Simulation summary

Task: estimate the r2SCAN result for the Au$_{2}$Ge(110) surface (space group #60).
Answer: surface energy γ 0.48 J/m²

Q: What does LDA give for Sn$_{2}$PtTe$_{6}$ (space group #164)?
A: The DOS within ~0.2 eV of E$_{F}$ is 0.429 states/eV per atom.